DFT results

compound; space group; method; result
monoclinic As₄Co₄Hf₂Zr; Pm, monoclinic; r2SCAN; states at the Fermi level 0.33 per eV per atom
triclinic C₃₆H₃₀Ge₂O₂; P1̄, triclinic; r²SCAN+rVV10 shifted to the HSE06 gap; "onset of direct absorption at 1 per μm 5.40 eV; calculated onset above band gap 0.47 eV; onset of direct absorption at 10 per μm 5.79 eV; direct absorption at 589 nm 0.00 per μm; efficiency of an ideal solar cell 0.5 μm thick by direct absorption 0.0 %"
hexagonal Ga₃Sb₃Sc₁₀; P6̄2m, hexagonal; r2SCAN; volume 21.9 Å³ per atom
trigonal C₃Ti₂WZr₃; P3m1, trigonal; HSE12s+SOC; calculated band gap 0.00 eV